First-principles data

r2SCAN+U+rVV10 run on KAg2VCl6 in R3, no. 146 finished: hull distance = 49 meV per atom, density = 3.51 g/cm3
r2SCAN+rVV10 run on NiNF in P-3m1, no. 164 finished: hull distance = 152 meV per atom, cohesive energy per atom = 4.53 eV atom⁻¹, density = 5.20 g/cm3
r2SCAN run on ferroelectric LiNbO3 in R3c, no. 161 finished: hull distance = 0.0 meV per atom, cohesive energy per atom = 6.10 eV atom⁻¹, density = 4.64 g/cm3 [experiment: density 4.628 g/cm³ (ilmenite, single crystal)]
r2SCAN+rVV10 run on FrK2As in Fm-3m, no. 225 finished: hull distance = 6 meV per atom, density = 4.39 g/cm3, formation energy with SOC = -0.440 eV atom⁻¹
r2SCAN+rVV10 run on C2Br2F4 in P21/c, no. 14 finished: hull distance = 144 meV per atom, cohesive energy per atom = 3.87 eV atom⁻¹, density = 3.14 g/cm3
r2SCAN+rVV10 run on Rb6OsP4 in P63mc finished: hull distance = 32 meV per atom, cohesive energy per atom = 2.92 eV atom⁻¹, density = 3.64 g/cm3, formation energy with SOC = -0.397 eV atom⁻¹
r2SCAN+rVV10 run on CsGdMnS3 in Cmcm, no. 63 finished: hull distance = 0.0 meV per atom, cohesive energy per atom = 4.77 eV atom⁻¹, density = 4.41 g/cm3
r2SCAN+rVV10 run on C12H13ClN2O3 in P21, no. 4 finished: hull distance = 403 meV per atom, cohesive energy per atom = 4.68 eV atom⁻¹, density = 1.49 g/cm3